Computed values

α-aluminum(III) oxide (R-3c), Cr substitutional on Al by r2SCAN with HSE06 band edges (remark: further charges may be stable) -> (2-/-) defect level above the top of the valence band 7.86 eV, (2-/-) defect level below the bottom of the conduction band 0.24 eV
K4PH (C2/c) by r2SCAN+rVV10 -> mean net atomic charge of K from Bader analysis 0.71 e, mean net atomic charge of P from Bader analysis -2.04 e, mean net atomic charge of H from Bader analysis -0.81 e
Ga4MgSr (P-6m2) by r2SCAN meta-GGA -> formation energy -0.4 eV/atom
HgFrSbTe3 (P21/m) by r2SCAN+rVV10 -> convex hull distance ΔE_hull 0.0 meV per atom, density 6.65 g/cc, formation energy per atom including spin-orbit coupling -0.481 eV/atom